Computed values

| Compound | Symmetry | Method | Result |
|---|---|---|---|
| orthorhombic Mo4NbTi | #65 | r2SCAN | partial DOS of Ti 3d states at E_F per eV and Ti atom 0.64; partial DOS of Nb 4d states at E_F per eV and Nb atom 0.44; partial DOS of Mo 4d states at E_F per eV and Mo atom 0.39 |
| rhombohedral Cu6InPd12 | #148 | r2SCAN | partial DOS of Pd 4d states at E_F per eV and Pd atom 0.80; partial DOS of Cu 3d states at E_F per eV and Cu atom 0.18; partial DOS of In 5s states at E_F per eV and In atom 0.049; partial DOS of In 5p states at E_F per eV and In atom 0.17 |
| Zr2GeSi | P21/m | r2SCAN | partial DOS of Zr 4d states at E_F per eV and Zr atom 0.39; partial DOS of Ge 4s states at E_F per eV and Ge atom 0.006; partial DOS of Ge 4p states at E_F per eV and Ge atom 0.066; partial DOS of Si 3p states at E_F per eV and Si atom 0.061 |
| tetragonal O5Te2Ti2Y2 | #139 | r²SCAN+rVV10 | partial DOS of Y 4d states at E_F per eV and Y atom 0.11; partial DOS of Ti 3d states at E_F per eV and Ti atom 0.36; partial DOS of O 2p states at E_F per eV and O atom 0.012; partial DOS of Te 5s states at E_F per eV and Te atom 0.002; partial DOS of Te 5p states at E_F per eV and Te atom 0.42 |